Calculated properties

Cu4 Te4 Ti1 [I-42m] / HSE06 + spin-orbit coupling / 900 K intrinsic carrier concentration 2.9e+16 cm⁻³